{"compound": "Ga₃ZnMg₃(113)", "space_group": "C2/m, #12", "method": "PBEsol", "workfunction [eV]": 4.05}
{"compound": "RuMoHf₂(110)", "space_group": "P4/mmm, #123", "system": "4.6 Å film", "method": "PBEsol", "workfunction [eV]": 3.95}
{"compound": "ScPdZn", "space_group": "Cmcm", "system": "(130) surface", "method": "r2SCAN", "workfunction [eV]": 3.77}
{"compound": "Al₂CoSi₂(010)", "space_group": "C2/m, #12", "system": "top layer Al2CoSi2, then Al2CoSi2", "method": "r2SCAN", "workfunction [eV]": 4.77}
{"compound": "TiHf₂N₂(130)", "space_group": "Immm, #71", "method": "r2SCAN", "workfunction [eV]": 2.97}
{"compound": "Al₄Nb₂Sc(110)", "space_group": "I4/mmm, #139", "system": "top layer ScAl₂, then Al", "method": "r2SCAN", "workfunction [eV]": 4.42}
{"compound": "MoTaZr₂C₄(112̄0)", "space_group": "R3m, #160", "system": "8.0 Å film", "method": "PBEsol", "workfunction [eV]": 3.65}
{"compound": "Ni₂MgCa₃(201̄)", "space_group": "C2/m, #12", "system": "top layer half a plane of Ca, then Mg", "method": "r2SCAN+rVV10", "workfunction [eV]": 2.64}
{"compound": "GaZnPdRu(110)", "space_group": "F4̄3m, #216", "system": "8.5 Å film", "method": "PBEsol", "workfunction [eV]": 4.79}
{"compound": "Ga₆Se₅S", "system": "bismuth-on-selenium substitution (BiSe) (site 4 of 5) in a sheet, 1 in 15", "method": "r2SCAN", "remark": "doubtful", "workfunction [eV]": 5.78}
{"compound": "Ga₂NiLu(021)", "space_group": "Cmcm, #63", "system": "no spin", "method": "r2SCAN", "workfunction [eV]": 3.76}
{"compound": "Ni₆La₆P₁₇(211)", "space_group": "I4̄3m, #217", "system": "top layer 2 La, then Ni₂P", "method": "r2SCAN", "workfunction [eV]": 3.77}